DFT results

[DFT (PBEsol)] orthorhombic Sb2TeO6 (Cmce, No. 64): volume of the unit cell (Z = 4) = 474.3 Å³
[hybrid DFT (HSE06)] cubic SbTe (Fm-3m, No. 225): conventional cell volume (Z = 4) = 243.6 Å³, volume per atom = 30.45 Å³
[DFT (r2SCAN)] Zr2Zn (P63/mmc): cell volume V (6 atoms) = 119.7 Å³, volume per atom = 19.95 Å³
[DFT (r2SCAN)] orthorhombic AuPtIrZr (Pmmm, No. 47): cell volume V (4 atoms) = 65.97 Å³
[SevenNet-l3i5 (machine-learned potential)] tetragonal CuEuSF (P4/nmm, No. 129): cell volume = 133.1 Å³, number of atoms in the cell = 8
[AM05] rock-salt SnTe (Fm-3m): conventional cell volume = 249.8 Å³, number of formula units Z = 4
[PET-OMat-S (machine-learned potential)] orthorhombic Ga4CoIrSc2 (Amm2, No. 38): conventional cell volume = 263.6 Å³, number of atoms in the cell = 16
[r2SCAN+rVV10] monoclinic HfSc2MnSe6 (P2/c, No. 13): conventional cell volume = 472.6 Å³, number of atoms in the cell = 20
[DFT (PBEsol)] tetragonal NbHfO4 (I41md, No. 109): volume of the unit cell (Z = 4) = 290.5 Å³, volume per atom = 12.10 Å³
[DFT (r2SCAN)] cubic hafnium oxide: unit-cell volume = 127.5 Å³, number of atoms in the cell = 12, volume per atom = 10.63 Å³
[DFT (PBE)] Be2SiGeAs2P2 (P1): cell volume V (16 atoms) = 297.6 Å³
[DFT (r2SCAN)] tetragonal MoZnCa2N4 (I-4, No. 82): cell volume = 237.9 Å³, number of atoms in the cell = 16, volume per atom = 14.87 Å³
[r2SCAN+rVV10] TlNBr (P21/c): unit cell volume (12 atoms) = 394.1 Å³, volume per atom = 32.84 Å³
[MACE-MPA-0+D3(BJ) (machine-learned potential)] baddeleyite-type TaNO: unit-cell volume = 128.1 Å³, number of formula units Z = 4
[r2SCAN+rVV10] PbZrN2 (P3m1): unit cell volume = 79.57 Å³, number of formula units Z = 1
[DFT (PBEsol)] BaSr3Pt2I2 (Pm): volume of the conventional unit cell = 257.9 Å³, number of atoms in the cell = 8
[optB86b-vdW] hexagonal HfSiC2 (P63mc, No. 186): volume of the unit cell (Z = 2) = 105.1 Å³, volume per atom = 13.13 Å³
[DFT (PBE)] trigonal Al2CS (P3m1, No. 156): volume of the conventional unit cell (4 atoms) = 63.09 Å³, volume per atom = 15.77 Å³
[DFT-LDA] tetragonal ZnMgO2 (P-4m2, No. 115): unit-cell volume = 45.81 Å³, number of atoms in the cell = 4, volume per atom = 11.45 Å³
[DFT (r2SCAN)] cubic WHf7C8 (Fm-3m, No. 225): conventional cell volume = 776.3 Å³, number of atoms in the cell = 64
[PET-OMAD-S (machine-learned potential)] hexagonal Al2Ag3Cd3 (P-62m, No. 189): volume of the conventional unit cell (Z = 1) = 152.3 Å³
[SevenNet-0+D3(BJ) (machine-learned potential)] NaNbS3 (R3c): unit cell volume (hexagonal axes) = 648.8 Å³, number of formula units Z = 6
[DFT (r2SCAN)] tetragonal In4PAs2Sb (I-42m, No. 121): cell volume V (16 atoms) = 468.8 Å³
[r2SCAN+rVV10] CsUV3O11 (P21/c): conventional cell volume = 922.2 Å³, number of atoms in the cell = 64